- K2AgAuZrS4 [C222]: PBEsol cell volume V (18 atoms) 452.5 Å³